Calculated properties

| compound | space group | system | theory | E_RPBE(compound) − E_RPBE(competing-phase mixture) [meV atom⁻¹] |
|---|---|---|---|---|
| Pm2YSi2 | P4/mbm | compare: mixture | RPBE against the same mixture relaxed again | -28 |